First-principles data

formula; space group; method; result; measured
monoclinic AuSnAsTe3; P2_1/m; r²SCAN+rVV10; "effective mass mn* for electrons 2° away from the a axis 0.15 m_e; electron effective mass along [010] 0.18 m_e; electron effective mass at 2° from the normal to the ab plane 0.35 m_e"; -
trigonal KBaUBr6; P-31c; r²SCAN+U; "mn* parallel to the (001) plane 11 m_e; effective electron mass in the c direction 23 m_e"; -
rhombohedral InS; R3m; DFT (r2SCAN); "mn* parallel to the (001) plane 0.29 m_e; effective electron mass in the c direction 0.64 m_e"; InS (orthorhombic, Pnnm): electron mass = 0.4 m_e
orthorhombic TlCuUS3; Cmcm; DFT (r2SCAN); "effective electron mass in the c direction 1.0 m_e; me* along a 3.0 m_e; electron effective mass along [010] 8.0 m_e"; -
K2ZnBr3Cl; P21/m; r²SCAN+rVV10; "electron effective mass along [010] 0.38 m_e; effective electron mass at 8° to the [10−1] direction 0.42 m_e; me* (21° from a*) 0.45 m_e"; -
tetragonal LaAu2O4; I4_1/a; DFT (r2SCAN); "mn* parallel to the (001) plane 6.8 m_e; effective electron mass in the c direction 5.8 m_e"; -